DFT results

- monoclinic Nb2IrAl5 (C2/m, #12): HSE06 volume of the conventional unit cell (16 atoms) 252.3 Å³, volume per atom 15.77 Å³